formula & symmetry & system & method & δ_IS (Sb, rel. to InSb) [mm/s] & quadrupolar coupling constant at the Sb nucleus [mm/s] & EFG V_zz (Sb) [×10²¹ V/m²] & Sb-site field-gradient asymmetry parameter \\
\hline
Ni14GeSb & No. 123 & Sb-121 Moessbauer spectrometry & r2SCAN meta-GGA & 3.24 & -1.75 & 3.99 & 0.00 \\
K2BaCdBiSb & No. 26 & Sb-121 Moessbauer spectrometry & r2SCAN+rVV10 & 0.78 & 9.90 & -22.6 & 0.92 \\
HgSbAs & No. 156 & Sb-121 Moessbauer spectrometry & r2SCAN+rVV10 & -2.91 & 1.91 & -4.35 & 0.00 \\